Simulation summary

crystal, symmetry, system, functional, remark, result
antarcticite (CaCl₂·6H₂O), -, free holes, r²SCAN + SOC, -, thermoelectric power at 900 K and a carrier density of 1e+18 cm⁻³ 791 μV/K; thermoelectric power at 900 K and a carrier density of 1e+19 cm⁻³ 592 μV/K; thermoelectric power at 900 K and a carrier density of 1e+20 cm⁻³ 394 μV/K; thermoelectric power at 900 K and a carrier density of 1e+21 cm⁻³ 194 μV/K
InPO₄ (indium phosphate), "Pnma, no. 62", n-type carriers, r²SCAN + SOC, -, thermoelectric power at 900 K and a carrier density of 1e+18 cm⁻³ -523 μV/K; thermoelectric power at 900 K and a carrier density of 1e+19 cm⁻³ -327 μV/K; thermoelectric power at 900 K and a carrier density of 1e+20 cm⁻³ -147 μV/K
Sb₂Te₃ (antimony(III) telluride), "P3̄m1, no. 164", n-type carriers, r²SCAN + SOC, "The undoped crystal's own electrons and holes change the coefficient by 10 μV/K or more up to 10¹⁸ per cm³ at 300 K, up to 10¹⁹ at 600 K and up to 10²⁰ at 900 K, and the second set's often at heavier doping and lower temperature too. Those values hang on the gap, and on giving electrons and holes the same relaxation time. r2SCAN usually makes a gap too narrow. HSE06 gives these bands a gap of 0.16 eV", thermoelectric power at 900 K and a carrier density of 1e+18 cm⁻³ -5 μV/K; thermoelectric power at 900 K and a carrier density of 1e+19 cm⁻³ -60 μV/K; thermoelectric power at 900 K and a carrier density of 1e+20 cm⁻³ -173 μV/K; thermoelectric power at 900 K and a carrier density of 1e+21 cm⁻³ -125 μV/K
SnHgRb₂Te₄, "I4̄2m, no. 121", free holes, r²SCAN + SOC, "The undoped crystal's own electrons and holes change the coefficient by 10 μV/K or more up to 10¹⁸ per cm³ at 600 K and up to 10¹⁹ at 900 K, and the second set's often at heavier doping and lower temperature too. Those values, of which some even have their sign reversed, hang on the gap, and on giving electrons and holes the same relaxation time. r2SCAN usually makes a gap too narrow. HSE06 gives these bands a gap of 1.00 eV", thermoelectric power at 900 K and a carrier density of 1e+18 cm⁻³ -106 μV/K; thermoelectric power at 900 K and a carrier density of 1e+19 cm⁻³ 414 μV/K; thermoelectric power at 900 K and a carrier density of 1e+20 cm⁻³ 298 μV/K; thermoelectric power at 900 K and a carrier density of 1e+21 cm⁻³ 121 μV/K
LaAlO₃ (LAO), "I4/mcm, no. 140", free holes, HSE06 + SOC, -, thermoelectric power at 900 K and a carrier density of 1e+18 cm⁻³ 875 μV/K; thermoelectric power at 900 K and a carrier density of 1e+19 cm⁻³ 677 μV/K; thermoelectric power at 900 K and a carrier density of 1e+20 cm⁻³ 479 μV/K; thermoelectric power at 900 K and a carrier density of 1e+21 cm⁻³ 284 μV/K
YIrGe2, Immm, electrons, HSE06 + SOC, -, thermoelectric power at 900 K and a carrier density of 1e+18 cm⁻³ -12 μV/K; thermoelectric power at 900 K and a carrier density of 1e+19 cm⁻³ -12 μV/K; thermoelectric power at 900 K and a carrier density of 1e+20 cm⁻³ -12 μV/K; thermoelectric power at 900 K and a carrier density of 1e+21 cm⁻³ -10 μV/K
AgBi2CuO2Se2, P-4m2, electrons, HSE06 + SOC, -, thermoelectric power at 900 K and a carrier density of 1e+18 cm⁻³ -412 μV/K; thermoelectric power at 900 K and a carrier density of 1e+19 cm⁻³ -320 μV/K; thermoelectric power at 900 K and a carrier density of 1e+20 cm⁻³ -161 μV/K
SnGeP₂O₈, "C2/m, no. 12", n-type carriers, HSE06 + SOC, -, thermoelectric power at 900 K and a carrier density of 1e+18 cm⁻³ -747 μV/K; thermoelectric power at 900 K and a carrier density of 1e+19 cm⁻³ -549 μV/K; thermoelectric power at 900 K and a carrier density of 1e+20 cm⁻³ -355 μV/K; thermoelectric power at 900 K and a carrier density of 1e+21 cm⁻³ -174 μV/K
AgSrSeF, "P4/nmm, no. 129", free holes, r²SCAN + SOC, -, thermoelectric power at 900 K and a carrier density of 1e+18 cm⁻³ 717 μV/K; thermoelectric power at 900 K and a carrier density of 1e+19 cm⁻³ 520 μV/K; thermoelectric power at 900 K and a carrier density of 1e+20 cm⁻³ 324 μV/K; thermoelectric power at 900 K and a carrier density of 1e+21 cm⁻³ 145 μV/K
Ag2ZnSiSe4, I-4, holes, HSE06 + SOC, -, thermoelectric power at 900 K and a carrier density of 1e+18 cm⁻³ 773 μV/K; thermoelectric power at 900 K and a carrier density of 1e+19 cm⁻³ 574 μV/K; thermoelectric power at 900 K and a carrier density of 1e+20 cm⁻³ 377 μV/K; thermoelectric power at 900 K and a carrier density of 1e+21 cm⁻³ 185 μV/K
LaCa₃P₂N, "Immm, no. 71", n-type carriers, r²SCAN + SOC, "The undoped crystal's own electrons and holes change the coefficient by 10 μV/K or more up to 10¹⁸ per cm³ at 900 K, and the second set's often at heavier doping and lower temperature too. Those values hang on the gap, and on giving electrons and holes the same relaxation time. r2SCAN usually makes a gap too narrow. HSE06 gives these bands a gap of 1.41 eV", thermoelectric power at 900 K and a carrier density of 1e+18 cm⁻³ -443 μV/K; thermoelectric power at 900 K and a carrier density of 1e+19 cm⁻³ -360 μV/K; thermoelectric power at 900 K and a carrier density of 1e+20 cm⁻³ -185 μV/K; thermoelectric power at 900 K and a carrier density of 1e+21 cm⁻³ -88 μV/K
KAs₄O₆Br, "P6/mmm, no. 191", free holes, HSE06 + SOC, -, thermoelectric power at 900 K and a carrier density of 1e+18 cm⁻³ 734 μV/K; thermoelectric power at 900 K and a carrier density of 1e+19 cm⁻³ 536 μV/K; thermoelectric power at 900 K and a carrier density of 1e+20 cm⁻³ 338 μV/K; thermoelectric power at 900 K and a carrier density of 1e+21 cm⁻³ 143 μV/K
Ca2MgBi2, Cmc21, electrons, r²SCAN + SOC, "The undoped crystal's own electrons and holes change the coefficient by 10 μV/K or more up to 10¹⁸ per cm³ at 300 K, up to 10¹⁹ at 600 K and up to 10¹⁹ at 900 K, and the second set's often at heavier doping and lower temperature too. Those values hang on the gap, and on giving electrons and holes the same relaxation time. r2SCAN usually makes a gap too narrow. HSE06 gives these bands a gap of 0.20 eV", thermoelectric power at 900 K and a carrier density of 1e+18 cm⁻³ -31 μV/K; thermoelectric power at 900 K and a carrier density of 1e+19 cm⁻³ -117 μV/K; thermoelectric power at 900 K and a carrier density of 1e+20 cm⁻³ -154 μV/K
type-II clathrate germanium, "Fd3̄m, no. 227", n-type carriers, HSE06, -, thermoelectric power at 900 K and a carrier density of 1e+18 cm⁻³ -546 μV/K; thermoelectric power at 900 K and a carrier density of 1e+19 cm⁻³ -349 μV/K; thermoelectric power at 900 K and a carrier density of 1e+20 cm⁻³ -165 μV/K
GaAgBaF₆, "P312, no. 149", n-type carriers, HSE06 + SOC, -, thermoelectric power at 900 K and a carrier density of 1e+18 cm⁻³ -564 μV/K; thermoelectric power at 900 K and a carrier density of 1e+19 cm⁻³ -367 μV/K; thermoelectric power at 900 K and a carrier density of 1e+20 cm⁻³ -180 μV/K
Y2ScN3, P-3m1, electrons, r²SCAN + SOC, "The undoped crystal's own electrons and holes change the coefficient by 10 μV/K or more up to 10¹⁸ per cm³ at 600 K and up to 10¹⁹ at 900 K, and the second set's often at heavier doping and lower temperature too. Those values hang on the gap, and on giving electrons and holes the same relaxation time. r2SCAN usually makes a gap too narrow. HSE06 gives these bands a gap of 0.98 eV", thermoelectric power at 900 K and a carrier density of 1e+18 cm⁻³ -167 μV/K; thermoelectric power at 900 K and a carrier density of 1e+19 cm⁻³ -294 μV/K; thermoelectric power at 900 K and a carrier density of 1e+20 cm⁻³ -202 μV/K; thermoelectric power at 900 K and a carrier density of 1e+21 cm⁻³ -69 μV/K